DFT results

Task: estimate the SG4 result for B2AsN [P-4m2, #115] (external pressure of 8 GPa).
Answer: frequency of the lowest Γ-point optical mode (negative values denote imaginary frequencies) 291.0 cm⁻¹